compound, space group, functional, remark, result
monoclinic PbCoTc₂O₈, "C2/m, No. 12", r²SCAN+U, -, unit-cell volume 375.4 Å³; number of formula units Z 2
tetragonal Pd₇In, "I4/mmm, No. 139", AM05, -, conventional cell volume (16 atoms) 240.0 Å³
triclinic Fe₉Ga₂O₁₂, "P1̄, No. 2", r²SCAN+U, -, cell volume V 236.7 Å³; number of formula units Z 1
monoclinic K₃SmAs₂S₈, "C2/c, No. 15", r²SCAN+D3, -, unit cell volume 1506 Å³; number of formula units Z 4
dhcp Fe, P63/mmc, GGA-PBEsol, doubtful, volume of the unit cell 39.34 Å³; number of atoms in the cell 4
trigonal Zr₃S₅Te, "P3m1, No. 156", LDA, -, unit cell volume (9 atoms) 199.8 Å³
fcc Ir, Fm-3m, GGA-PBE, -, unit cell volume (4 atoms) 58.04 Å³
tetragonal V₅Ga₄, "I4/mmm, No. 139", GGA-PBEsol, -, unit-cell volume (18 atoms) 249.9 Å³
tetragonal Cs₄TlF₅, "I4, No. 79", GGA-PBEsol, -, conventional cell volume 507.9 Å³; number of formula units Z 2
Nb3Te5Se, Cm, LDA, -, unit cell volume (Z = 2) 438.3 Å³
rock-salt YP, Fm-3m, r²SCAN, -, volume of the conventional unit cell 183.5 Å³; number of atoms in the cell 8; volume per atom 22.94 Å³
orthorhombic Th₂NbN₃, "Immm, No. 71", r²SCAN, -, cell volume 187.2 Å³; number of atoms in the cell 12
eta-Ti₄Ni₂O, -, r²SCAN, -, unit-cell volume (112 atoms) 1436 Å³
tetragonal V₄MoGe₃, "I4/mcm, No. 140", r²SCAN, -, cell volume V (32 atoms) 448.1 Å³; volume per atom 14.00 Å³
BaCaFe4O8, P-31m, r²SCAN, -, volume of the unit cell 193.3 Å³; number of formula units Z 1; volume per atom 13.81 Å³
Ti2GeSi3, Pmm2, r²SCAN+D3(BJ)+SOC, -, cell volume (6 atoms) 84.99 Å³; volume per atom 14.17 Å³
trigonal lanthanum lutetium oxide, "P3m1, No. 156", MACE-MPA-0 (machine-learned potential), -, volume of the conventional unit cell (15 atoms) 218.4 Å³
cubic VAu₇, "Fm3̄m, No. 225", r²SCAN+rVV10, -, volume of the unit cell (Z = 4) 545.9 Å³
scheelite-type barium tungsten oxide, -, GGA-PBEsol, -, unit cell volume 394.7 Å³; number of formula units Z 4; volume per atom 16.45 Å³
tetragonal TlCuSe₂, "I4̄2d, No. 122", GGA-PBEsol, -, cell volume V 401.8 Å³; number of formula units Z 4; volume per atom 25.11 Å³
LaBi2, P4/nmm, GGA-PBEsol, -, unit cell volume (Z = 2) 190.8 Å³
OsRhAl2, I4/mmm, r²SCAN, -, unit cell volume 213.0 Å³; number of atoms in the cell 16; volume per atom 13.31 Å³
rhombohedral CaPbSSe, "R3m, No. 160", LDA, -, "volume of the unit cell (hexagonal axes, Z = 3) 297.5 Å³; volume per atom 24.79 Å³"
monoclinic bismuth orthoniobate, "P2/c, No. 13", GGA-PBEsol, -, unit cell volume 156.6 Å³; number of formula units Z 2; volume per atom 13.05 Å³